compound & symmetry & functional & distance to the convex hull [meV/atom] & E$_{coh}$ [eV atom⁻¹] & DOS at the Fermi level [per eV per atom] & γ$_{bare}$ [mJ/(mol K²)] & mass density [g/cm^3] \\
\hline
YSc2Se & Cmcm & DFT-r2SCAN & 102 & 4.58 & 0.64 & 6.04 & 4.62 \\